ZnCd3Te4 [No. 6]; PET-OMAD-S+D3(BJ) (machine-learned potential); conventional cell volume: 251.0 Å³; number of formula units Z: 1; volume per atom: 31.38 Å³
SrYF5 [C2/c]; r²SCAN+rVV10; conventional cell volume: 374.9 Å³; number of formula units Z: 4